Zn3Ga6Ge3As4P8 (C2, monoclinic); r²SCAN; total magnetic moment: 0.00 μB per formula unit
WV3S6Te2 (P3m1, trigonal); MS0 (remark: another spin order may be lower); total magnetic moment: 2.95 μB per formula unit
CaZrCo2 (P4/mmm, tetragonal); HLE17 (remark: another spin order may be lower); total spin moment per formula unit: 0.94 μB
La7Ge3 (P63mc); r²SCAN; net moment: 0.00 μB/formula unit
RbCuCoTe2 (I-4m2, tetragonal); TPSS (remark: another spin order may be lower); total magnetic moment: 2.56 μB per formula unit
VRu3Si2 (P4/mmm, tetragonal); r²SCAN (remark: doubtful); total spin moment per formula unit: 1.15 μB
Zr3SiB4 (P-6m2, hexagonal); r²SCAN; magnetic moment per formula unit: 0.00 μB
DyTaO4 (P2/c); GGA-PBEsol (remark: not the ground state); net moment per formula unit: 5.00 μB
Y3Sb5O12 (I-43m, cubic); r²SCAN; net moment per formula unit: 0.00 μB
RbK4Pu3O12 (I4/m, tetragonal); r²SCAN+U; total magnetic moment: 5.0 μB/formula unit
VSeS (P-6m2, hexagonal); GGA-PBE (remark: another spin order may be lower); net moment per formula unit: 0.81 μB
La8Ni2Sb5 (I-4, tetragonal); r²SCAN; net moment: 0.00 μB/formula unit
K2AgTaTe2Se2 (Fdd2, orthorhombic); r²SCAN+rVV10; total spin moment: 0.00 μB/formula unit
Sr3Ta3Ni4 (Cmcm, orthorhombic); r²SCAN (remark: the magnetic order is undecided); net magnetic moment: 0.12 μB per formula unit
CsCuO (I4/mmm, tetragonal); r²SCAN+U; total spin moment: 0.00 μB per formula unit
Ru5Mn3 (I4/mmm, tetragonal); r²SCAN (remark: not the ground state; doubtful); magnetic moment: 7.00 μB per formula unit